r2SCAN run on Zn2Ir5SiB2 (#127) finished: calculated VBM–CBM gap = 0.00 eV
HSE06 run on YNbN2 (P3m1), P3m1 order with 12% unlike pairs finished: calculated VBM–CBM gap = 0.00 eV